Calculated properties

| formula | method | remark | result | measured |
|---|---|---|---|---|
| Fd-3m MgAl2O4(111) on P63/mmc MoSe2(0001) | r2SCAN+rVV10 with HSE06 band edges | - | valence band lineup (MgAl2O4 measured from MoSe2) -0.488 eV; conduction band lineup (MgAl2O4 measured from MoSe2) 5.38 eV | - |
| tetragonal Cu2CdGeSe4(001) deposited on tetragonal BaCu2O2(001) | r2SCAN+rVV10 with HSE06 band edges | - | valence band lineup (Cu2CdGeSe4 measured from BaCu2O2) 0.34 eV; conduction band lineup (Cu2CdGeSe4 measured from BaCu2O2) -1.42 eV | - |
| yellow TlI(010) deposited on tetragonal CuInSe2(101) | r2SCAN+rVV10 with HSE06 band edges | - | valence band lineup (TlI measured from CuInSe2) -0.711 eV; conduction band lineup (TlI measured from CuInSe2) 0.798 eV | - |
| cubic KBr(110) deposited on half-Heusler ThNiSn(110), lattice match 2 | r2SCAN+rVV10 with HSE06 band edges | - | valence band lineup (KBr measured from ThNiSn) -4.22 eV; conduction band lineup (KBr measured from ThNiSn) 1.06 eV | - |
| cubic ZnTe(110) deposited on polar orthorhombic ZrO2(110) | r2SCAN+rVV10 with HSE06 band edges | - | valence band lineup (ZnTe measured from ZrO2) 3.01 eV; conduction band lineup (ZnTe measured from ZrO2) -0.459 eV | - |
| cubic Cu3TaSe4(110) deposited on palmierite-type Ba3V2O8(01-12) | r2SCAN+rVV10 with HSE06 band edges | - | valence band lineup (Cu3TaSe4 measured from Ba3V2O8) 2.21 eV; conduction band lineup (Cu3TaSe4 measured from Ba3V2O8) -0.73 eV | - |
| trigonal BaMg2Sb2(0001) deposited on trigonal SiO2(01-11) | r2SCAN+rVV10 with HSE06 band edges | - | valence band lineup (BaMg2Sb2 measured from SiO2) 4.64 eV; conduction band lineup (BaMg2Sb2 measured from SiO2) -2.05 eV | - |
| Fm-3m MgS(100) on I-42d CuGaS2(101), fit 2 | r2SCAN+rVV10 with HSE06 band edges | - | valence band lineup (MgS measured from CuGaS2) -0.904 eV; conduction band lineup (MgS measured from CuGaS2) 0.747 eV | - |
| cubic AlP(111)A deposited on tetragonal TeO2(110) | r2SCAN+rVV10 with HSE06 band edges | - | valence band lineup (AlP measured from TeO2) 1.34 eV; conduction band lineup (AlP measured from TeO2) -0.52 eV | - |
| I4/mmm K2HgO2(001) on I4mm BaSrTi2O6(110) [perovskite (100)] | r2SCAN+rVV10 with HSE06 band edges | - | valence band lineup (K2HgO2 measured from BaSrTi2O6) -0.930 eV; conduction band lineup (K2HgO2 measured from BaSrTi2O6) -0.949 eV | - |
| I4/mcm SrS2(001) on I4/mmm Ca4As2O(001) | r2SCAN+rVV10 with HSE06 band edges | - | valence band lineup (SrS2 measured from Ca4As2O) -1.04 eV; conduction band lineup (SrS2 measured from Ca4As2O) -0.53 eV | - |
| cubic PbSe(100) deposited on hexagonal YCuO2(11-22) | r2SCAN+rVV10 with HSE06 band edges | - | valence band lineup (PbSe measured from YCuO2) 1.33 eV; conduction band lineup (PbSe measured from YCuO2) -2.29 eV | - |
| monoclinic As2Te3(001) deposited on zircon GdVO4(100) | r2SCAN+rVV10 with HSE06 band edges | 4f levels left out | valence band lineup (As2Te3 measured from GdVO4) 3.42 eV; conduction band lineup (As2Te3 measured from GdVO4) -0.37 eV | - |
| Pnnm RuAs2(010) on Pna21 CdP2(100) | r2SCAN+rVV10 with HSE06 band edges | - | valence band lineup (RuAs2 measured from CdP2) 0.11 eV; conduction band lineup (RuAs2 measured from CdP2) -1.01 eV | - |
| tetragonal CuAlSe2(101) deposited on rhombohedral YOF(0001) | r2SCAN+rVV10 with HSE06 band edges | - | valence band lineup (CuAlSe2 measured from YOF) 3.18 eV; conduction band lineup (CuAlSe2 measured from YOF) -1.17 eV | - |
| tetragonal SmSF(001) deposited on cubic InP(100) | r2SCAN+rVV10 with HSE06 band edges | 4f levels left out | valence band lineup (SmSF measured from InP) -1.83 eV; conduction band lineup (SmSF measured from InP) -1.18 eV | - |
| Fd-3m ZnGa2O4(100) on Pnma SrHfO3(010) | r2SCAN+rVV10 with HSE06 band edges | - | valence band lineup (ZnGa2O4 measured from SrHfO3) -1.23 eV; conduction band lineup (ZnGa2O4 measured from SrHfO3) -2.55 eV | - |
| monoclinic Te2O5(100) deposited on trigonal BaMg2As2(0001) | r2SCAN+rVV10 with HSE06 band edges | - | valence band lineup (Te2O5 measured from BaMg2As2) -2.83 eV; conduction band lineup (Te2O5 measured from BaMg2As2) -1.06 eV | - |
| cubic BaF2(111) deposited on trigonal SrMg2As2(0001) | r2SCAN+rVV10 with HSE06 band edges | - | valence band lineup (BaF2 measured from SrMg2As2) -6.22 eV; conduction band lineup (BaF2 measured from SrMg2As2) 0.76 eV | - |
| cubic Y2O3(110) deposited on cubic ZnTe(110) | r2SCAN+rVV10 with HSE06 band edges | - | valence band lineup (Y2O3 measured from ZnTe) -1.63 eV; conduction band lineup (Y2O3 measured from ZnTe) 2.02 eV | - |
| monoclinic Al2O3(100) deposited on hexagonal WSe2(0001) | r2SCAN+rVV10 with HSE06 band edges | - | valence band lineup (Al2O3 measured from WSe2) -2.72 eV; conduction band lineup (Al2O3 measured from WSe2) 2.51 eV | - |
| orthorhombic ZnSiN2(010) deposited on M'-type GdTaO4(001) | r2SCAN+rVV10 with HSE06 band edges | 4f levels left out | valence band lineup (ZnSiN2 measured from GdTaO4) 1.06 eV; conduction band lineup (ZnSiN2 measured from GdTaO4) 0.338 eV | - |
| cubic MgAl2O4(110) deposited on rutile-type CoF2(100) | r2SCAN+rVV10 with HSE06 band edges | - | valence band lineup (MgAl2O4 measured from CoF2) 0.746 eV; conduction band lineup (MgAl2O4 measured from CoF2) 3.05 eV | - |
| tetragonal BaMoO4(101) deposited on orthorhombic Si2N2O(110) | r2SCAN+rVV10 with HSE06 band edges | - | valence band lineup (BaMoO4 measured from Si2N2O) -1.08 eV; conduction band lineup (BaMoO4 measured from Si2N2O) -2.20 eV | - |
| cubic ZnSe(110) deposited on tetragonal GeO2(110) | r2SCAN+rVV10 with HSE06 band edges | - | valence band lineup (ZnSe measured from GeO2) 3.23 eV; conduction band lineup (ZnSe measured from GeO2) 1.82 eV | - |
| hexagonal ZnO(10-10) deposited on tetragonal SnO2(110) | r2SCAN+rVV10 with HSE06 band edges | - | valence band lineup (ZnO measured from SnO2) 0.748 eV; conduction band lineup (ZnO measured from SnO2) 0.417 eV | the interface of ZnO with SnO2: valence band offset 0 eV (in size) |
| monoclinic As2Te3(100) deposited on λ-LaBO3(100) | r2SCAN+rVV10 with HSE06 band edges | - | valence band lineup (As2Te3 measured from LaBO3) 2.25 eV; conduction band lineup (As2Te3 measured from LaBO3) -3.82 eV | - |
| tetragonal AlGaAs2(001) [zincblende (100)] deposited on cubic GaP(100), lattice match 2 | r2SCAN+rVV10 | not checked against measurements | valence band lineup (AlGaAs2 measured from GaP) 0.23 eV; conduction band lineup (AlGaAs2 measured from GaP) -0.17 eV | - |
| P63/mmc LiO(11-20) on Ia-3 Lu2O3(110) | r2SCAN+rVV10 with HSE06 band edges | - | valence band lineup (LiO measured from Lu2O3) 0.0879 eV; conduction band lineup (LiO measured from Lu2O3) -1.27 eV | - |
| chalcopyrite CuAlTe2(001) deposited on cubic ZnTe(100), lattice match 2 | HSE06 | not checked against measurements | valence band lineup (CuAlTe2 measured from ZnTe) 0.29 eV; conduction band lineup (CuAlTe2 measured from ZnTe) 0.36 eV | - |
| cubic CdSe(110) deposited on chalcopyrite CuInTe2(110) | r2SCAN+rVV10 with HSE06 band edges | - | valence band lineup (CdSe measured from CuInTe2) -1.01 eV; conduction band lineup (CdSe measured from CuInTe2) -0.455 eV | - |
| Pnma GeSe(100) on P42/mnm SnO2(101), fit 2 | r2SCAN+rVV10 with HSE06 band edges | - | valence band lineup (GeSe measured from SnO2) 2.93 eV; conduction band lineup (GeSe measured from SnO2) 1.41 eV | - |